First-principles data

formula & symmetry & theory & remark & result \\
\hline
Ni$_{3}$O$_{4}$ & Cmmm & r²SCANh & - & total spin moment per formula unit 0.00 μB \\
cubic nickelous oxide & - & vdW-DF-cx & in its own antiferromagnetic order & magnetic moment per formula unit 0.00 μB \\
HoMgSn & I4/mmm & DFT-r2SCAN & 4f moments left out & total magnetic moment 0.00 μB per formula unit \\
MoAu$_{3}$Te$_{4}$ & P-43m & DFT-HSE06 & another spin order may be lower & total spin moment per formula unit 1.00 μB \\
CsBe$_{3}$SeI$_{5}$ & C222$_{1}$ & r²SCAN+rVV10 & - & total magnetic moment 0.00 μB/formula unit \\
NiSi (nickel monosilicide) & Pmmn & DFT-r2SCAN & - & total spin moment per formula unit 0.00 μB \\
Ca$_{3}$Cr$_{2}$O$_{6}$ & C2/m & r²SCAN+U & the magnetic order is undecided & total magnetic moment 0.00 μB per formula unit \\
Ta$_{2}$Si (ditantalum silicide) & P4/nmm & DFT-PBE & - & net moment per formula unit 0.00 μB \\
CaO & I-43m & DFT-r2SCAN & - & magnetic moment per formula unit 0.00 μB \\
Zn$_{2}$Ge$_{5}$N$_{8}$ & P2$_{1}$/m & DFT-r2SCAN & - & total spin moment 0.00 μB per formula unit \\
Na2LiGaAs2 & Cmce & DFT-HSE06 & - & net magnetic moment 0.00 μB/formula unit \\
Ba$_{3}$Sr$_{2}$Fe$_{3}$O$_{12}$ & R3m & r²SCAN+U & the magnetic order is undecided & net magnetic moment 12.0 μB per formula unit \\
GdAgOSe & P4/nmm & TASK & another spin order may be lower & total magnetic moment 7.0 μB per formula unit \\
double perovskite Ba$_{2}$EuNbO$_{6}$ & I4/m & DFT-r2SCAN & the magnetic order is undecided & magnetic moment 6.0 μB/formula unit \\
ZrCo$_{6}$Si$_{6}$ & P6/mmm & DFT-r2SCAN & - & net magnetic moment 0.00 μB per formula unit \\
ScRuMoO6 & Pc & DFT-r2SCAN & - & total magnetic moment per formula unit 0.00 μB \\
MgNiO$_{2}$ & Pmmm & AM05 & - & total magnetization 0.00 μB per formula unit \\
CuMgMo$_{2}$N$_{3}$ & P-3m1 & DFT-r2SCAN & - & net moment 0.00 μB/formula unit \\
Cs$_{3}$NiCl$_{5}$ & I4/mcm & DFT-PBE & - & total magnetization 2.00 μB per formula unit \\
LiMgSBr & P4/nmm & DFT-r2SCAN & - & total magnetic moment per formula unit 0.00 μB \\
CsPbF3 & R3c & DFT-r2SCAN & - & total magnetization 0.00 μB per formula unit \\
BiCu3O4 & P1 & r²SCAN+rVV10 & - & magnetic moment 0.00 μB per formula unit \\
Cu$_{24}$Ge$_{7}$Te & Imm2 & DFT-r2SCAN & - & total magnetic moment per formula unit 0.00 μB \\
ScURe$_{4}$ & P6$_{3}$mc & DFT (LDA) & another spin order may be lower & total magnetization 1.02 μB per formula unit \\